Computed values

monoclinic Li2BiO2(OH) (P2_1/m, #11) by r2SCAN+D4 => average electron effective mass 0.49 m_e
PbTi(BO3)2 (R-3) by HSE06 => heat of formation -2.5 eV per atom
cubic Sc3SnC (Pm-3m, #221) by PBEsol with the coupling to phonons => electronic specific heat coefficient γ 7.07 mJ/(mol K²)
sphalerite ZnTe by HSE06@PBE => calculated smallest direct gap 2.234 eV; vs observed: band gap 2.3 eV (bulk)